Calculated properties

When Ca6AuZn5 in Cmmm is calculated with r2SCAN meta-GGA, the interband contribution to ε_2 at 0.5 eV is 54, the interband contribution to ε_2 at 0.75 eV is 18, the interband contribution to ε_2 at 1 eV is 8.9, the interband contribution to ε_2 at 1.25 eV is 5.8, the interband contribution to ε_2 at 1.5 eV is 4.5 and the interband contribution to ε_2 at 2 eV is 4.7.
When ST12 Ge (+3% (100) biaxial strain, out-of-plane dimension fixed) is calculated with r2SCAN meta-GGA, the computed smallest valence-to-conduction band gap at the same k-point is 0.457 eV.
We ran HSE03 on orthorhombic V₄SO₇ in Imm2, No. 44 (middle pair) and found that its electronic density of states near the Fermi level (within about 0.4 eV) is 0.018 states/eV per atom, its net spin magnetization integrated over the cell is 8 μ_B and its largest single-site spin moment (m_max) is 1.209 μ_B.
We ran r2SCAN meta-GGA on YZrIrO6 in P-31c and found that its in-plane (ab) electron effective mass is 6.7 m0.
We ran TASK on Cr_Fe in hexagonal Fe₃Mn in P6₃/mmc, No. 194 (1 in every 18 substituted) (remark: doubtful) and found that its electronic density of states near the Fermi level (within about 0.4 eV) is 0.817 states/eV per atom, its spin polarization around the Fermi energy is -61.74 %, its net spin magnetization integrated over the cell is 61.92 μ_B and its largest single-site spin moment (m_max) is 3.281 μ_B.
When holes in tetragonal Zn₂GeTe₄ in I-42m, No. 121 is calculated with r2SCAN+SOC (remark: The undoped crystal's own electrons and holes change the coefficient by 10 μV/K or more up to 10¹⁸ per cm³ at 600 K and up to 10¹⁹ at 900 K, and the second set's often at heavier doping and lower temperature too. Those values hang on the gap, and on giving electrons and holes the same relaxation time. r2SCAN usually makes a gap too narrow. HSE06 gives these bands a gap of 0.88 eV), the S at carrier concentration 1e+18 cm⁻³ and T = 300 K is 482 μV K⁻¹, the S at carrier concentration 1e+19 cm⁻³ and T = 300 K is 288 μV K⁻¹, the S at carrier concentration 1e+20 cm⁻³ and T = 300 K is 119 μV K⁻¹ and the S at carrier concentration 1e+21 cm⁻³ and T = 300 K is 34 μV K⁻¹.
When monoclinic PdAg₂O₃ in Cm, No. 8 (temperature: 300) is calculated with Boltzmann equation in r2SCAN, the average lattice thermal conductivity at 300 K from the Boltzmann transport equation with r2SCAN is 3.11 W/(m·K), the worst-direction phonon thermal conductivity k_ph at 300 K (Boltzmann transport, r2SCAN) is 2.60 W/(m·K), the κ_L anisotropy (max/min) at 300 K from the r²SCAN phonon BTE is 1.49, the average phonon linewidth-to-frequency ratio at 300 K from the Boltzmann transport equation with r2SCAN is 2.01 % and the fractional contribution of intermode tunnelling to κ_ph at T = 300 K from the phonon Boltzmann equation in r2SCAN is 5.93 %.
We ran r2SCAN meta-GGA on orthorhombic Ti₂ZrBa₃O₉ in Pmm2, No. 25 (+1% biaxial strain parallel to (010)) and found that its a-axis lattice constant is 4.118 Å, its lattice constant b is 12.02 Å, its c is 4.200 Å, its mass density is 5.931 g cm⁻³, its ⟨d_NN⟩ is 2.127 Å and its shortest O–neighbor distance in the first coordination shell is 1.820 Å.